compound & space group & case & theory & acceptor level above the VBM [eV] & trap depth of the deepest defect level, relative to the nearest band edge [eV] \\
\hline
rhombohedral Y3IrO6 & R-3 & Fe incorporated on the Ir sublattice (Fe_Ir) & r2SCAN, against HSE06's band edges & 1.75 & 1.75 \\